Computed values

- Ca-Y-Ni compound CaYNi2 (space group P4/mmm, tetragonal): PBEsol+DMFT Sommerfeld coefficient 6.352 mJ/(mol K²)
- Fe-Ir-Rh compound FeIr2Rh (space group I-4m2, tetragonal): PBEsol+DMFT Sommerfeld coefficient 38.456 mJ/(mol K²)